{"compound": "Ga4AlN2Sb3", "space_group": "#160", "method": "HISS", "volume per atom [Å3/atom]": 20.9}